First-principles data

According to r2SCAN meta-GGA, AgPdYLa in #38 has a unit cell volume (Z = 2) of 202.6 Å³.
According to r2SCAN meta-GGA, SnAlBaH in #156 has a unit cell volume (4 atoms) of 98.08 Å³ and a volume per atom of 24.52 Å³.
At the HISS level, HfFeIrGa in F-43m shows a unit cell volume (16 atoms) of 231.5 Å³.
According to DFT (PBE), CaC₂-I has a unit cell volume of 97.55 Å³ and a number of atoms in the cell of 6.
According to MACE-MPA-0 (machine-learned potential), Zr₂PbSnO₆ in #25 has a unit cell volume (10 atoms) of 151.8 Å³ and a volume per atom of 15.18 Å³.
According to MACE-MPA-0 (machine-learned potential), MoCrCa₂O₈ in #119 has a unit cell volume of 358.5 Å³ and a number of atoms in the cell of 24.
At the MACE-MPA-0 (machine-learned potential) level, Co3IrIn8 in P422 shows a unit cell volume (12 atoms) of 233.0 Å³.
According to DFT (PBEsol), chalcopyrite CdSiAs₂ in #122 has a unit cell volume (16 atoms) of 378.4 Å³.
At the r2SCAN meta-GGA level, AuY₂RbTe₄ in #63 shows a unit cell volume of 1064 Å³, a number of atoms in the cell of 32 and a volume per atom of 33.25 Å³.
At the HSE06 hybrid DFT level, GaPdAl in #187 shows a unit cell volume (3 atoms) of 46.36 Å³.
According to DFT (PBE), Sr2HfRuO6 in I4/m has a unit cell volume of 263.9 Å³ and a number of formula units Z of 2.
According to r2SCAN meta-GGA, V4ZnAlC2 in P-6m2 has a unit cell volume (8 atoms) of 94.78 Å³.
According to r2SCAN meta-GGA, SnCuCo₂ in #225 has a unit cell volume of 203.0 Å³ and a number of atoms in the cell of 16.
At the r2SCAN meta-GGA level, Al₄Zn₃AuCa₂ in #115 shows a unit cell volume (10 atoms) of 193.9 Å³.
According to PET-OMat-S (machine-learned potential), Al₂NP in #160 has a unit cell volume (hexagonal axes, 12 atoms) of 182.6 Å³.
According to r2SCAN meta-GGA, CsNb3O8 in P21/m has a unit cell volume (24 atoms) of 401.5 Å³.
According to r2SCAN meta-GGA, Cu₇CaO₁₂ in #204 has a unit cell volume (40 atoms) of 375.2 Å³ and a volume per atom of 9.380 Å³.
At the r2SCAN meta-GGA level, BiCdKBr₆ in #149 shows a unit cell volume of 328.0 Å³, a number of formula units Z of 1 and a volume per atom of 36.45 Å³.
According to HSE03, Ba2La2AsP in Imma has a unit cell volume of 786.5 Å³, a number of atoms in the cell of 24 and a volume per atom of 32.77 Å³.
At the optB88-vdW level, Cs2NaNbSe4 in I-42m shows a unit cell volume (Z = 2) of 567.6 Å³ and a volume per atom of 35.48 Å³.
At the SevenNet-l3i5 (machine-learned potential) level, Na2InBO4 in I-4 shows a unit cell volume of 197.2 Å³ and a number of atoms in the cell of 16.
According to DFT (PBEsol), NbO in #129 has a unit cell volume of 45.46 Å³ and a number of formula units Z of 2.
According to PET-OMat-S (machine-learned potential), ScNi in #221 has a unit cell volume (Z = 1) of 31.69 Å³.
At the DFT (PBEsol) level, Ta2Nb2WP5 in R-3m shows a unit cell volume (hexagonal axes) of 469.8 Å³ and a number of atoms in the cell of 30.
At the r2SCAN meta-GGA level, zinc-blende GaN in #216 shows a unit cell volume of 90.96 Å³ and a number of formula units Z of 4.
According to r²SCAN+rVV10, Fr₂PoSe₄ in #63 has a unit cell volume of 1041 Å³, a number of formula units Z of 4 and a volume per atom of 37.18 Å³.
According to r2SCAN meta-GGA, La2Ir3Al in R-3m has a unit cell volume (hexagonal axes, 18 atoms) of 345.2 Å³.
At the r²SCAN+rVV10 level, η-Ti₃N₂ in #166 shows a unit cell volume (hexagonal axes) of 166.2 Å³, a number of formula units Z of 3 and a volume per atom of 11.08 Å³.
At the PET-MAD-S 1.6 (machine-learned potential) level, Ir₄Mg in #87 shows a unit cell volume (10 atoms) of 143.6 Å³.
At the DFT (PBEsol) level, Cu2ZnGeTe4 in I-42m shows a unit cell volume of 424.9 Å³, a number of formula units Z of 2 and a volume per atom of 26.55 Å³.
At the r2SCAN meta-GGA level, Ti₂VHfN₄ in #47 shows a unit cell volume of 79.20 Å³ and a number of formula units Z of 1.
According to MACE-MPA-0 (machine-learned potential), tetragonal gamma-AlLiO₂ has a unit cell volume of 174.9 Å³ and a number of formula units Z of 4.